Simulation summary

| Crystal | Symmetry | Case | Method | Result |
|---|---|---|---|---|
| rock-salt BaTe | Fm-3m | temperature: 300, bands: hse06, carriers: electrons, doping: 19 | AMSET (r2SCAN's bands fitted to HSE06's, with spin-orbit coupling) | Seebeck coefficient calculated with AMSET at room temperature and an electron concentration of 10¹⁹ cm⁻³ -286 uV/K; AMSET-calculated power factor (PF) at room temperature, maximised over electron concentration 21.0 μW/(cm K²); maximum n-type thermoelectric figure of merit at room temperature for an assumed κ<sub>L</sub> 0.43 |
| TlSe-type TlInTe<sub>2</sub> | - | temperature: 300, carriers: electrons, doping: 19 | AMSET in r2SCAN with spin-orbit coupling | Seebeck coefficient calculated with AMSET at room temperature and an electron concentration of 10¹⁹ cm⁻³ -220 uV/K |